Q: What does r²SCAN give for Ruddlesden–Popper Ba$_3$Zr$_2$O$_7$?
A: The m* of holes parallel to the (001) plane is 4.5 mₑ and the m$_h$* along c is 2.8 mₑ.

Q: What does r2SCAN+rVV10 give for P213 CoSi(100) on Fm-3m KCl(100)?
A: The d$_{min}$ (film–substrate) is 2.50 Å and the interface dipole Δ is 2.09 eV.

Task: estimate the r2SCAN+rVV10 result for Fr$_2$KGdCl$_6$ (Fm-3m).
Answer: E above hull 0.0 meV atom⁻¹, density 4.08 g cm⁻³ and formation energy per atom including spin-orbit coupling -2.502 eV/atom

Q: What does r2SCAN with HSE06 band edges give for a F substitutional on O in SrGeTeO$_6$ (P312) (in the growth that favours it most)?
A: The defect formation enthalpy with the Fermi energy at midgap is 0.60 eV.

Q: What does r²SCAN give for LuRhIn$_5$ (P4/mmm)?
A: The unscreened intraband plasma energy is 5.05 eV, the lowest bare plasma energy over all polarisations is 4.27 eV, the lowest bulk plasmon energy is 12.42 eV, the plasmonic FOM (−Re ε/Im ε) at 633 nm is 0.07, the absorptance averaged over the solar spectrum in the opaque limit is 38 % and the visible light transmission (VLT) through a 10 nm film is 18 %.

Q: What does r²SCAN give for Nb$_2$RuZn$_3$ (P6$_3$/mmc)?
A: The interband ε$_2$ at 0.5 eV is 93, the interband ε$_2$ at 0.75 eV is 65, the interband ε$_2$ at 1 eV is 58, the interband ε$_2$ at 1.25 eV is 52, the interband ε$_2$ at 1.5 eV is 33 and the interband ε$_2$ at 2 eV is 27.

Q: What does r2SCAN+rVV10 give for baddeleyite-type NbON (P2$_1$/c)?
A: The density is 6.38 g cm⁻³, the formation energy with respect to competing phases is -77 meV atom⁻¹ and the cohesive energy per atom is 6.84 eV/atom.

Task: estimate the r²SCAN result for PrPS (Pnma) (at 300 K).
Answer: phonon frequency at 50% of cumulative κ$_{lat}$ (grain size 100 nm) 76 cm⁻¹ and phonon frequency at 90% of cumulative κ$_{lat}$ (grain size 100 nm) 154 cm⁻¹

Task: estimate the r²SCAN result for AuZr$_6$N$_4$ (Cmcm).
Answer: Fermi-level density of states g(E$_F$) in the presence of SOC 0.37 per eV per atom

Q: What does r²SCAN give for CoGaSn (C2/m)?
A: The DOS(E$_F$) is 0.35 per eV per atom.

Task: estimate the r²SCAN result for CaRhAs$_2$ (I4/mmm).
Answer: ρλ product along the least favorable axis 104 ×10⁻¹⁶ Ω m²

Q: What does r2SCAN+rVV10 give for TbZn(110) grown on ScB$_2$(10-11)?
A: The work of separation W$_{sep}$ is 2.58 J/m2, the d$_{min}$ (film–substrate) is 2.22 Å and the work function difference (TbZn minus ScB$_2$) is -0.23 eV.

Q: What does r²SCAN give for NiCu (I4$_1$/amd)?
A: The magnetization M is 0.25 μB/atom.

Q: What does LDA give for FePtAl (P63/mmc)?
A: The magnetization M is 0.85 μB/atom.

Q: What does vdW-DF3-opt1 give for a Cl substitutional on Te in tetradymite-type Bi$_2$Se$_2$Te (1 in 7) (remark: doubtful: it includes the strain energy of another functional's geometry)?
A: The substitutional energy is -0.91 eV.

Q: What does r2SCAN+rVV10 give for Ac4AuS7 (C2/m)?
A: The gold 5d occupation number per atom is 9.3, the occupied Au 5d band center relative to the Fermi level is -4.88 eV, the actinium 6d occupation number per atom is 1.7, the actinium 5f occupation number per atom is 0.4, the occupied Ac 5f band center relative to the Fermi level is -2.76 eV and the sulfur 3p occupation number per atom is 4.6.

Q: What does r²SCAN give for Pu4Ge3 (I-43d)?
A: The volume per atom is 24.3 Å³ per atom.

Task: estimate the r2SCAN+rVV10 result for Rb$_2$SnTe$_2$S (P-1).
Answer: E above hull 17 meV atom⁻¹, cohesive energy per atom 3.12 eV/atom, density 4.01 g cm⁻³ and formation energy per atom including spin-orbit coupling -0.918 eV/atom

Q: What does r²SCAN give for Mn$_2$NbAl (Fm-3m)?
A: The Re(ε) at 633 nm is 1.8 and the dielectric loss factor ε″ at 633 nm wavelength is 17.

Task: estimate the r2SCAN+SOC result for Nb$_3$In (Pm-3n).
Answer: DOS near E$_F$ (about ±0.2 eV) 1.478 states/eV per atom

Q: What does vdW-DF3-opt2 give for Pd$_2$AgSn (P4/mmm)?
A: The volume per atom is 17.0 Å³ per atom.

Task: estimate the r²SCAN result for Pd$_6$InBi (P4/mmm).
Answer: interband ε$_2$ at 3 eV 12 and interband ε$_2$ at 5 eV 5.5

Q: What does HSE06 + SOC give for electrons in K2PtBr4 (P4/mmm)?
A: The S (900 K, doping 1e+18 cm⁻³) is -648 uV/K, the S (900 K, doping 1e+19 cm⁻³) is -450 uV/K, the S (900 K, doping 1e+20 cm⁻³) is -257 uV/K and the S (900 K, doping 1e+21 cm⁻³) is -88 uV/K.

Task: estimate the HSE result for Li on Sr's site in alpha-Sr3(PO4)2 (R-3m) (site 6c at 0 0 0.21) (remark: further charges may be stable).
Answer: ε(0/-) − E$_v$ 0.62 eV and E$_c$ − ε(0/-) 6.82 eV